Simulation summary

At the r2SCAN+rVV10 level, orthorhombic Ag2SO4 (Fddd) shows a total spin moment per formula unit of 0.00 μB. According to HLE17, RuTi2O6 (P312) (remark: another spin order may be lower) has a total spin moment per formula unit of 2.00 μB. According to DFT (r2SCAN), LiNO3 (R-3c) has a total spin moment per formula unit of 0.00 μB. At the r2SCAN+D4 level, PrOI (P4/nmm) (remark: 4f moments left out) shows a total spin moment per formula unit of 0.00 μB. At the DFT (r2SCAN) level, BeOsLu (P6_3/mmc) shows a total spin moment per formula unit of 0.00 μB. At the DFT (r2SCAN) level, Ga2CuZr2Y (Cmcm) shows a total spin moment per formula unit of 0.00 μB. At the DFT (r2SCAN) level, Ga3ZnCo4 (P4/mmm) shows a total spin moment per formula unit of 0.00 μB. According to DFT (r2SCAN), MgBi2O4 (P4_2/mbc) has a total spin moment per formula unit of 0.00 μB. According to DFT (PBEsol), NiPtFe2 (Pmmm) has a total spin moment per formula unit of 6.34 μB. According to DFT (r2SCAN), AgFe5F12 (Cmmm) (remark: another spin order may be lower) has a total spin moment per formula unit of 4.55 μB. According to DFT (r2SCAN), AlLi5Se (P4/mmm) has a total spin moment per formula unit of 0.00 μB. At the DFT (r2SCAN) level, Ga2AuGd (Cmcm) shows a total spin moment per formula unit of 7.2 μB.